Simulation summary

At the r²SCAN+U level, nickel titanium oxide (NiTiO3) [P1] shows a hydrostatic pressure coefficient of the energy gap of -20.6 meV/GPa, a computed V(dE_g/dV) of 4.07 eV, a computed a_V (lowest direct gap) of 4.18 eV, a d ln M/d ln V of 0.07 and a bulk modulus of 198 GPa. At the r²SCAN+rVV10 level, the NbN (001) (rock salt structure)–CuAu (101) interface shows a reversible work per unit area to separate the interface into two free surfaces of 1.89 J m-2, a work of adhesion (limited to the metal's work of cohesion) of 1.89 J m-2, a Young contact angle θ_Y of 70 ° and an interfacial distance of 2.44 Å. At the HSE06 level, SnMnCu2Se2S2 [C2] shows an ion-clamped dielectric constant of 7.52, an optical index n of 2.74, an optical birefringence of 0.115, a sub-bandgap reflectance of 0.217 and an electronic polarizability volume of 28.7 Å³ per formula unit. According to r²SCAN, Al4Ca [I4/mmm] has a ρ × λ (worst axis) of 39.3 ×10⁻¹⁶ Ω m².